Computed values

Calculations on Ta2CdC in P6_3/mmc with DFT (r2SCAN) yield a magnetic moment per atom of 0.00 Bohr magnetons per atom.